{"compound": "CuCo3Al2", "space_group": "P4/mmm", "system": "same cell size and shape as TiCo3Al2", "method": "PBEsol+DMFT", "Sommerfeld coefficient γ [mJ/(mol K²)]": 20.508}
{"compound": "Sc3CoRh2Pt6", "space_group": "C2/m", "method": "PBEsol+DMFT", "Sommerfeld coefficient γ [mJ/(mol K²)]": 80.03}
{"compound": "PtNi2Al4", "space_group": "R-3m", "method": "PBEsol+DMFT", "Sommerfeld coefficient γ [mJ/(mol K²)]": 7.014}
{"compound": "Sr2NiCuP2", "space_group": "Amm2", "method": "PBEsol+DMFT", "Sommerfeld coefficient γ [mJ/(mol K²)]": 5.394}
{"compound": "RuZn3", "space_group": "I4/mmm", "method": "PBEsol+DMFT", "Sommerfeld coefficient γ [mJ/(mol K²)]": 5.084}
{"compound": "Ta2MoCrN4", "space_group": "P-6m2", "method": "PBEsol+DMFT", "Sommerfeld coefficient γ [mJ/(mol K²)]": 13.224}
{"compound": "dititanium carbide (Ti2C)", "space_group": "P-31m", "method": "PBEsol+DMFT", "Sommerfeld coefficient γ [mJ/(mol K²)]": 12.126}
{"compound": "TiCoAgCu", "space_group": "F-43m", "method": "PBEsol+DMFT", "Sommerfeld coefficient γ [mJ/(mol K²)]": 14.792}
{"compound": "ScTi2Si2", "space_group": "P4/mbm", "method": "PBEsol+DMFT", "Sommerfeld coefficient γ [mJ/(mol K²)]": 16.335}
{"compound": "HfFe2Al", "space_group": "Fm-3m", "system": "-1% axial strain in the [110] direction", "method": "PBEsol+DMFT", "Sommerfeld coefficient γ [mJ/(mol K²)]": 25.064}
{"compound": "CoNi", "space_group": "P-6m2", "method": "PBEsol+DMFT", "Sommerfeld coefficient γ [mJ/(mol K²)]": 37.08}
{"compound": "ScRhSi", "space_group": "P-62m", "method": "PBEsol+DMFT", "Sommerfeld coefficient γ [mJ/(mol K²)]": 2.592}
{"compound": "Pt7Ni5", "space_group": "Pmm2", "system": "+1% biaxial strain in the (010) plane", "method": "PBEsol+DMFT", "Sommerfeld coefficient γ [mJ/(mol K²)]": 97.10}
{"compound": "ScTiIr2", "space_group": "Cmmm", "system": "on the lattice of ScHfIr2", "method": "PBEsol+DMFT", "Sommerfeld coefficient γ [mJ/(mol K²)]": 6.852}
{"compound": "Zr2NbVN4", "space_group": "P1", "method": "PBEsol+DMFT", "Sommerfeld coefficient γ [mJ/(mol K²)]": 8.968}
{"compound": "V6N", "space_group": "P-31m", "system": "same cell size and shape as Mn6N", "method": "PBEsol+DMFT", "Sommerfeld coefficient γ [mJ/(mol K²)]": 27.013}
{"compound": "Co3Fe5", "space_group": "Pmm2", "method": "PBEsol+DMFT", "Sommerfeld coefficient γ [mJ/(mol K²)]": 134.72}
{"compound": "TaTiCN", "space_group": "Pmm2", "method": "PBEsol+DMFT", "Sommerfeld coefficient γ [mJ/(mol K²)]": 8.256}
{"compound": "cobalt monoboride (CoB)", "space_group": "P63/mmc", "system": "same cell size and shape as IrB", "method": "PBEsol+DMFT", "Sommerfeld coefficient γ [mJ/(mol K²)]": 2.294, "experiment": "unstrained CoB (Pnma): Sommerfeld coefficient = 0.66 mJ/(mol K²)"}
{"compound": "Hf3Mn2Ag", "space_group": "P4/mmm", "method": "PBEsol+DMFT", "Sommerfeld coefficient γ [mJ/(mol K²)]": 16.902}
{"compound": "Zr4NiCo", "space_group": "I422", "method": "PBEsol+DMFT", "Sommerfeld coefficient γ [mJ/(mol K²)]": 18.138}
{"compound": "Co2Pt8ZnCd", "space_group": "I4/mmm", "system": "at 5 GPa", "method": "PBEsol+DMFT", "Sommerfeld coefficient γ [mJ/(mol K²)]": 161.9}
{"compound": "Ti5W4Al", "space_group": "P4/mmm", "method": "PBEsol+DMFT", "Sommerfeld coefficient γ [mJ/(mol K²)]": 33.40}
{"compound": "Mo4Cr3WMn4Si4", "space_group": "P-43m", "method": "PBEsol+DMFT", "Sommerfeld coefficient γ [mJ/(mol K²)]": 58.64}
{"compound": "Ti2AlAg", "space_group": "P4/mmm", "method": "PBEsol+DMFT", "Sommerfeld coefficient γ [mJ/(mol K²)]": 17.868}
{"compound": "BaSrHfNbO6", "space_group": "F-43m", "method": "PBEsol+DMFT", "Sommerfeld coefficient γ [mJ/(mol K²)]": 10.62}
{"compound": "TiVN(11-20)", "space_group": "P3m1", "system": "film 8.7 angstroms in thickness", "method": "PBEsol+DMFT", "Sommerfeld coefficient γ [mJ/(mol K²)]": 13.218}
{"compound": "Fe8Li3ZnGe4", "space_group": "I4/mmm", "method": "PBEsol+DMFT", "Sommerfeld coefficient γ [mJ/(mol K²)]": 270.1}
{"compound": "Rh6CoPt2", "system": "(100) film, about 11 Å thick (on the ordered crystal's own axes), with Ru for the outermost Rh", "method": "PBEsol+DMFT", "Sommerfeld coefficient γ [mJ/(mol K²)]": 62.415}
{"compound": "NbMo3Se7Te", "space_group": "P3m1", "system": "ε_biax = +2% in the (0001) plane, all other strains zero", "method": "PBEsol+DMFT", "Sommerfeld coefficient γ [mJ/(mol K²)]": 8.66}
{"compound": "VSn2Se6", "space_group": "P-31m", "method": "PBEsol+DMFT", "remark": "not the ground state", "Sommerfeld coefficient γ [mJ/(mol K²)]": 12.672}
{"compound": "ZrCr2AlC2", "space_group": "P63/mmc", "system": "same cell size and shape as TiCr2AlC2", "method": "PBEsol+DMFT", "Sommerfeld coefficient γ [mJ/(mol K²)]": 17.634}